Formula & Symmetry & Theory & Remark & Result \\
\hline
NiAs-type BaO & - & HSE06 & - & unit-cell volume 81.64 Å³; number of atoms in the cell 4 \\
KBeH₃ & No. 194 & r2SCAN & - & unit-cell volume (10 atoms) 105.6 Å³ \\
TiMo(PO₄)₃ & No. 161 & r2SCAN+U & - & unit-cell volume (hexagonal axes, Z = 6) 1384 Å³ \\
Ba₃ScTi₂O₉ & No. 164 & r2SCAN & - & unit-cell volume 201.0 Å³; number of atoms in the cell 15 \\
Co₄AgTi₅ & No. 123 & r2SCAN & doubtful & unit-cell volume 141.2 Å³; number of formula units Z 1; volume per atom 14.12 Å³ \\
PbSi₃C₂Ge₂ & No. 38 & PBE & - & unit-cell volume (Z = 2) 284.4 Å³ \\
La₂OSe₂ & No. 14 & r2SCAN & - & unit-cell volume 496.0 Å³; number of atoms in the cell 20; volume per atom 24.80 Å³ \\
MgLaRhSi₂ & No. 22 & PBEsol & doubtful: it relaxed to a cell whose proportions differ from the given one's by over 8% & unit-cell volume (20 atoms) 367.5 Å³; volume per atom 18.37 Å³ \\